Ta₂Sr₂O₇ (space group Cmcm), neutral vacancy on the Sr sublattice (V_Sr), Sr-rich chemical potential, lattice site 4c, frac. coords. [0, 0.55, 0.25]
functional: DFT (r2SCAN)
unrelaxed defect formation energy: 10.65 eV

ZnCd₄S₅ (space group R3m), neutral vacancy on the S sublattice (V_S), 3a position, fractional coordinates 0, 0, 0.84, sulfur-rich environment
functional: DFT (r2SCAN)
unrelaxed defect formation energy: 3.81 eV
change in net magnetic moment: 0.0 μ_B